- Ti2MoGa (P4/mmm): DFT (PBEsol) lowest q = 0 optical phonon frequency ν_opt (minus sign if imaginary) 167.7 1/cm, direction-averaged CLTE at 300 K 8.121 ppm/K, Gruneisen gamma at 300 K 1.479, heat capacity Cp at 300 K 94.88 J/(mol K), entropy at 298.15 K 114.88 J/(mol K)
- Mg3Pd2In2 (R-3m): DFT (r2SCAN) energy above the convex hull 0.0 meV atom⁻¹, cohesive energy (E_coh) 3.09 eV per atom, Fermi-level density of states 0.26 per eV per atom, γ_band 4.34 mJ/(mol K²), theoretical density 6.37 g/cm3
- Nb5Fe (P4/mmm), (001) plane strained biaxially by +1.6%: PBEsol+DMFT coefficient of the T-linear term in the electronic heat capacity 20.496 mJ/(mol K²)
- hollandite BaRu6O12 (P4/n): DFT (r2SCAN) vibrational entropy at 50 K 23 J/(mol K), vibrational entropy at 100 K 82 J/(mol K), vibrational entropy at 200 K 217 J/(mol K), vibrational entropy at 298 K 340 J/(mol K), vibrational entropy at 600 K 621 J/(mol K), vibrational entropy at 1000 K 853 J/(mol K)
- a-Si0.5B0.45P0.05O1.8: r²SCAN+rVV10 (remark: a learned potential made the glass; the cells have voids) S_vib(300 K) 1.67 k_B per atom, vibrational zero-point energy 116 meV atom⁻¹
- K2HfOsO6 (Fm-3m): DFT (r2SCAN) energy above the convex hull 0.0 meV atom⁻¹, cohesive energy (E_coh) 5.57 eV per atom, Fermi-level density of states 0.33 per eV per atom, γ_band 7.8 mJ/(mol K²), theoretical density 7.09 g/cm3, formation energy per atom including spin-orbit coupling -2.249 eV per atom
- ZrCo2Ga (Fm-3m), in the unit cell of ZrPd2Ga: PBEsol+DMFT coefficient of the T-linear term in the electronic heat capacity 45.96 mJ/(mol K²)
- cubic CaNbO3: PBEsol+DMFT coefficient of the T-linear term in the electronic heat capacity 4.055 mJ/(mol K²)
- ScZrTi2P2 (I4mm): PBEsol+DMFT coefficient of the T-linear term in the electronic heat capacity 12.996 mJ/(mol K²)
- CrO2 (Pbcn): r²SCAN, harmonic edge wavenumber ratio ν_high/ν_low for the first gap in the r2SCAN lattice vibration spectrum (1 in the absence of a gap) 1, r2SCAN zero-point vibrational energy 75.7 meV atom⁻¹, r2SCAN phonon entropy Sph(298 K) 41.7 J/(mol K); vs experiment: CrO2 (P42/mnm): standard entropy = 51 J/(mol K) (298 K)
- Hf2FeB2 (P4/mbm): DFT (r2SCAN) energy above the convex hull 70 meV atom⁻¹, cohesive energy (E_coh) 6.60 eV per atom, Fermi-level density of states 0.32 per eV per atom, γ_band 3.80 mJ/(mol K²), theoretical density 11.83 g/cm3, formation energy per atom including spin-orbit coupling -0.654 eV per atom
- Fe2Co5 (C2/m): DFT (r2SCAN) energy above the convex hull 11 meV atom⁻¹, cohesive energy (E_coh) 4.82 eV per atom, Fermi-level density of states 0.70 per eV per atom, γ_band 11.62 mJ/(mol K²), theoretical density 8.59 g/cm3
- VTe2 (R3m), under 0.5 GPa: PBEsol+DMFT coefficient of the T-linear term in the electronic heat capacity 19.200 mJ/(mol K²)
- CaFeOSe (Pnma): r²SCAN, quasi-harmonic to first order, at constant pressure, with the electrons' part, if any heat capacity at constant pressure at 300 K (r2SCAN) 88.8 J/(mol K)
- CuGa2AsSe2 (I-4m2): DFT (r2SCAN) isochoric molar heat capacity at 50 K 46.8 J/(mol K), isochoric molar heat capacity at 100 K 95.4 J/(mol K), isochoric molar heat capacity at 200 K 131.4 J/(mol K), isochoric molar heat capacity at 298 K 141.0 J/(mol K), isochoric molar heat capacity at 600 K 147.6 J/(mol K), isochoric molar heat capacity at 1000 K 148.8 J/(mol K)
- YInSn (Cmcm): DFT (r2SCAN) energy above the convex hull 44 meV atom⁻¹, cohesive energy (E_coh) 3.85 eV per atom, Fermi-level density of states 0.53 per eV per atom, γ_band 3.78 mJ/(mol K²), theoretical density 6.85 g/cm3, formation energy per atom including spin-orbit coupling -0.595 eV per atom
- Ba2FeTaO6 (Fm-3m): r²SCAN+U isochoric molar heat capacity at 50 K 38 J/(mol K), isochoric molar heat capacity at 100 K 98 J/(mol K), isochoric molar heat capacity at 200 K 171 J/(mol K), isochoric molar heat capacity at 298 K 205 J/(mol K), isochoric molar heat capacity at 600 K 236 J/(mol K), isochoric molar heat capacity at 1000 K 244 J/(mol K)
- scheelite-type ZrGeO4: PET-OMAD-S (machine-learned potential) direction-averaged CLTE at 300 K 4.942 ppm/K, Gruneisen gamma at 300 K 1.101, heat capacity Cp at 300 K 109.50 J/(mol K), entropy at 298.15 K 97.14 J/(mol K)
- Sc2IrCo (P4/mmm): PBEsol+DMFT coefficient of the T-linear term in the electronic heat capacity 5.792 mJ/(mol K²)
- Nb4CN (P-3m1): PBEsol+DMFT coefficient of the T-linear term in the electronic heat capacity 7.572 mJ/(mol K²)
- ScMoFe (Imma): PBEsol+DMFT coefficient of the T-linear term in the electronic heat capacity 14.106 mJ/(mol K²)
- Lu2AlSi2 (Immm): DFT (r2SCAN) energy above the convex hull 0.0 meV atom⁻¹, cohesive energy (E_coh) 5.05 eV per atom, Fermi-level density of states 0.44 per eV per atom, γ_band 5.20 mJ/(mol K²), theoretical density 7.62 g/cm3
- LiTl3F6 (Fm-3m): DFT (r2SCAN) isochoric molar heat capacity at 50 K 100 J/(mol K), isochoric molar heat capacity at 100 K 159 J/(mol K), isochoric molar heat capacity at 200 K 211 J/(mol K), isochoric molar heat capacity at 298 K 229 J/(mol K), isochoric molar heat capacity at 600 K 244 J/(mol K), isochoric molar heat capacity at 1000 K 247 J/(mol K)
- La2ZnPdO6 (P21/c): DFT (r2SCAN) isochoric molar heat capacity at 50 K 36 J/(mol K), isochoric molar heat capacity at 100 K 94 J/(mol K), isochoric molar heat capacity at 200 K 169 J/(mol K), isochoric molar heat capacity at 298 K 204 J/(mol K), isochoric molar heat capacity at 600 K 236 J/(mol K), isochoric molar heat capacity at 1000 K 244 J/(mol K)
- V3Te4Se2 (P3m1): r²SCAN+rVV10 energy above the convex hull 163 meV atom⁻¹, cohesive energy (E_coh) 3.88 eV per atom, Fermi-level density of states 0.17 per eV per atom, γ_band 3.69 mJ/(mol K²), theoretical density 6.10 g/cm3, formation energy per atom including spin-orbit coupling -0.517 eV per atom
- amorphous Sb24Se28Te28S20: r²SCAN+rVV10 (remark: a learned potential made the glass) S_vib(300 K) 5.35 k_B per atom, vibrational zero-point energy 23.4 meV atom⁻¹
- TiMoGaC (P-6m2): DFT (r2SCAN) energy above the convex hull 31 meV atom⁻¹, cohesive energy (E_coh) 5.75 eV per atom, Fermi-level density of states 0.48 per eV per atom, γ_band 4.52 mJ/(mol K²), theoretical density 7.06 g/cm3
- YNiAl2 (Cmmm): DFT (r2SCAN) energy above the convex hull 77 meV atom⁻¹, cohesive energy (E_coh) 4.59 eV per atom, Fermi-level density of states 0.60 per eV per atom, γ_band 5.64 mJ/(mol K²), theoretical density 4.55 g/cm3
- YCo2RuGa4 (R-3m): DFT (r2SCAN) energy above the convex hull 114 meV atom⁻¹, cohesive energy (E_coh) 4.24 eV per atom, Fermi-level density of states 0.41 per eV per atom, γ_band 7.76 mJ/(mol K²), theoretical density 7.86 g/cm3
- TiSb4 (Cmmm): PBEsol+DMFT coefficient of the T-linear term in the electronic heat capacity 12.115 mJ/(mol K²)
- ordered Ta0.5Nb0.5W3 (Cmmm): DFT (r2SCAN) energy above the convex hull 8 meV atom⁻¹, cohesive energy (E_coh) 7.85 eV per atom, Fermi-level density of states 0.36 per eV per atom, γ_band 3.36 mJ/(mol K²), theoretical density 17.51 g/cm3, formation energy per atom including spin-orbit coupling -0.066 eV per atom
- Co2Ni4Cu (R-3m): DFT (r2SCAN) energy above the convex hull 31 meV atom⁻¹, cohesive energy (E_coh) 4.55 eV per atom, Fermi-level density of states 0.91 per eV per atom, γ_band 14.91 mJ/(mol K²), theoretical density 9.23 g/cm3